Calculated properties

At the r2SCAN level, FePt8Cu2 in C2/m shows a magnetic moment per atom of 0.00 μB/atom.

At the r2SCAN level, LaCoC in P21/c shows a magnetic moment per atom of 0.00 μB/atom.

At the LDA level, YGe3 in Cmcm shows a magnetic moment per atom of 0.00 μB/atom.

At the r2SCAN level, BaSr2Ag4 in Immm shows a magnetic moment per atom of 0.00 μB/atom.

According to PBEsol, WPt2Co in Cmcm (under 6 GPa pressure) has a magnetic moment per atom of 0.10 μB/atom.

According to r2SCAN+rVV10, Rb2O2 in Immm has a magnetic moment per atom of 0.00 μB/atom.

According to r2SCAN, SrLa2GaHf5Se3S10 in C2/m has a magnetic moment per atom of 0.00 μB/atom.

According to r2SCAN, LaFe2Si in R-3m has a magnetic moment per atom of 0.00 μB/atom.

At the r2SCAN level, Be2SiO4 in P21/m shows a magnetic moment per atom of 0.00 μB/atom.

According to PBEsol, FeCo2Pt4Ni in P2/m ((100) biaxial strain, ε = -0.5%) has a magnetic moment per atom of 1.07 μB/atom.

At the r2SCANh level, PdIn14Ge6S28 in P1 shows a magnetic moment per atom of 0.00 μB/atom.

According to r2SCAN, Zn4Si2O7(OH)2 in Cm has a magnetic moment per atom of 0.00 μB/atom.